Computed values

When In2Ga2AsP3 (space group R3m) (at 1 GPa) is calculated with SOGGA, the lowest zone-center optical phonon frequency (negative if imaginary) is 36.93 cm⁻¹.